Calculations on ScZrZn3 (Cmcm, orthorhombic) with PET-OMat-S (machine-learned potential) yield a cell volume (Z = 4) of 363.0 Å³.
With HSE06 hybrid DFT, we obtain for Nb2Ti3Mo4 (P-3m1, trigonal) a cell volume of 145.9 Å³, a number of formula units Z of 1 and a volume per atom of 16.21 Å³.
Calculations on Ti(CO3)2 (P-3, trigonal) with r2SCAN+rVV10 yield a cell volume of 93.96 Å³, a number of formula units Z of 1 and a volume per atom of 10.44 Å³.
With MACE-MPA-0 (machine-learned potential), we obtain for Nb2In (Cmcm, orthorhombic) a cell volume (12 atoms) of 232.7 Å³ and a volume per atom of 19.39 Å³.
Calculations on Mg4Al3In (R-3m, rhombohedral) with DFT-LDA yield a cell volume (hexagonal axes, 24 atoms) of 469.7 Å³.
With r2SCAN meta-GGA, we obtain for Ga4InN5 (Immm, orthorhombic) a cell volume (20 atoms) of 201.4 Å³.
With r2SCAN meta-GGA, we obtain for KLaTe4 (P4/nbm, tetragonal) a cell volume of 439.1 Å³ and a number of formula units Z of 2.
With DFT (PBE), we obtain for L10 NiFe a cell volume (2 atoms) of 22.61 Å³.
With r2SCAN+rVV10, we obtain for BaLaH3O (P4/nmm) a cell volume of 214.8 Å³ and a number of formula units Z of 2.
Calculations on YCuSi (P6_3/mmc, hexagonal) with r2SCAN meta-GGA yield a cell volume of 111.7 Å³ and a number of atoms in the cell of 6.
Calculations on Cs2Na2ZrTe4 (C222) with r2SCAN+rVV10 yield a cell volume (Z = 2) of 767.5 Å³.
With MACE-MPA-0 (machine-learned potential), we obtain for CrFe2Ni9 (P4/mmm) a cell volume (12 atoms) of 134.4 Å³.
With DFT (PBEsol), we obtain for Ti10Mn8FeNi (I4/mmm) a cell volume of 507.6 Å³ and a number of formula units Z of 2.
Calculations on La2NiRhB2N2 (P-4m2, tetragonal) with r2SCAN meta-GGA yield a cell volume (8 atoms) of 107.8 Å³ and a volume per atom of 13.47 Å³.
Calculations on Hf2CN (P4/mmm, tetragonal) with WC yield a cell volume of 47.52 Å³ and a number of atoms in the cell of 4.
Calculations on Y2CoNi3Si4 (P-4m2, tetragonal) with PET-OMat-S (machine-learned potential) yield a cell volume of 147.7 Å³ and a number of formula units Z of 1.